First-principles data

IrAs3 (100) grown on TiPtSn (100), lattice match 2 / r2SCAN+rVV10 / interfacial work of separation: 2.14 J m-2 / closest atomic contact across the interface: 2.50 Å / interface dipole Δ: 0.995 eV
Sr2NiCuAl4 (Amm2) / r2SCAN / C11: 122 GPa / C12: 33.7 GPa / C13: 27.3 GPa / C22: 140 GPa / C23: 28.3 GPa / C33: 81.5 GPa
Sc3AgC (R-3c) / r2SCAN / reflectance at 450 nm: 46 % / reflectance at 550 nm: 47 % / reflectance at 633 nm: 42 % / reflectance at 650 nm: 41 %
K4ZnAs2 (R-3m), Zn vacancy / r2SCAN+rVV10 with HSE06 band edges / number of unpaired electrons in the +1 charge state: 1 / number of unpaired electrons in the 0 charge state: 0.00
Sr3BiTe4 (I4/mmm) / r2SCAN+rVV10 / n(Bi 6s) per atom summed over filled states: 2.0 / bismuth 6s band centre (filled states only, Fermi level at zero): -11.51 eV / n(Bi 6p) per atom summed over filled states: 2.9 / n(Te 5s) per atom summed over filled states: 1.8 / tellurium 5s band centre (filled states only, Fermi level at zero): -11.64 eV / n(Te 5p) per atom summed over filled states: 5.1
Sb29Se33S38 glass / r2SCAN+rVV10 (remark: this method failed its lab check; its conductivities tend to be low) / Dth at room temperature: 0.117 mm²/s
In2BP3O12 (P63/m), (10-11) surface plane, terminated by a half-occupied layer of O, with P beneath / r2SCAN / Δz of surface O (positive away from the slab center): -0.04 Å
Cs2PaBr5F (I4mm) / r2SCAN+rVV10 / energy offset ΔE to the next same-spin valence band: 2.55 eV / energy separation between the spin-up and spin-down valence-band maxima: 2.55 eV
C11H8F7N2O3PS (Pc) / r2SCAN+rVV10 / electron effective mass along [001]: 14 m_e / electron effective mass along the b axis: 27 m_e
AlBN2 (R3m), at 15 GPa / DD-RSH-CAM / theoretical electronic band gap: 5.06 eV
ZrNbMo2SiGe (Pm), superlattice with 1/1 periodicity / r2SCAN / E_f: -0.56 eV atom⁻¹
Na4CdGe2Se6 (C2) / r2SCAN / E_f: -0.93 eV atom⁻¹